First-principles data

MgSb₂Si (I-42d, no. 122); DFT-HSE06; V/N: 30.1 Å^3/atom
In₃Te₂ (P-3m1, no. 164); r²SCAN+rVV10; V/N: 30.4 Å^3/atom
AsHgI₃Zn₂ (Pm, no. 6), under biaxial strain of +0.8% in the (010) plane; DFT-PBEsol; V/N: 33.9 Å^3/atom
As₅Rh₅V₄ (I-4, no. 82); DFT-r2SCAN; V/N: 16.9 Å^3/atom
kesterite Ag₂GeS₄Zn (I-4, no. 82); r²SCANh; V/N: 21.5 Å^3/atom
IrNiSb₆ (C2/m, no. 12); r²SCAN+rVV10; V/N: 24.6 Å^3/atom
BaCaPb (Pnma, no. 62); SevenNet-l3i5+D3(BJ) (machine-learned potential); V/N: 38.0 Å^3/atom
LiAgC2 (P-6m2), -1.5% biaxial strain in the (0001) plane; MACE-MPA-0 (machine-learned potential); V/N: 17.4 Å^3/atom